Task: estimate the r2SCAN+SOC result for La2Ag3Ga [#8].
Answer: cell volume V 287.8 Å³ and number of formula units Z 2

Task: estimate the HSE06 hybrid DFT result for Fr2NaYF6 [#225].
Answer: unit cell volume 785.6 Å³ and number of atoms in the cell 40

Q: What does r2SCAN+rVV10 give for Ti4CrBi2 [I4/mcm]?
A: The unit cell volume is 555.8 Å³, the number of formula units Z is 4 and the volume per atom is 19.85 Å³.

Task: estimate the PBE+D3(BJ) result for ZnZrI6 [#146].
Answer: unit-cell volume (hexagonal axes, Z = 3) 870.2 Å³

Q: What does r2SCAN+rVV10 give for Pa2VS6 [#12]?
A: The conventional cell volume (18 atoms) is 363.6 Å³.

Q: What does r2SCAN meta-GGA give for Rb2KInF6 [#146]?
A: The conventional cell volume (hexagonal axes, 30 atoms) is 599.1 Å³.

Q: What does PET-MAD-S 1.6 (machine-learned potential) give for SrAu2Al2 [#129]?
A: The conventional cell volume is 212.1 Å³ and the number of atoms in the cell is 10.

Task: estimate the mBEEF result for Ca2IrInN [#123].
Answer: unit-cell volume 101.9 Å³ and number of atoms in the cell 5